vdW-DF-cx run on A15 Ta₃Au (Pm3̄n) finished: cell volume = 140.3 Å³, number of formula units Z = 2, volume per atom = 17.53 Å³
vdW-DF-cx run on KCaBiI₆ (R3) finished: conventional cell volume (hexagonal axes) = 1175 Å³, number of atoms in the cell = 27
DFT (PBEsol) run on Cd₃ZnTe₂Se₂ (C2) finished: volume of the conventional unit cell = 467.4 Å³, number of formula units Z = 2
PET-MAD-S 1.6 (machine-learned potential) run on LuGe₂TaO₈ (I4̄) finished: cell volume (24 atoms) = 248.4 Å³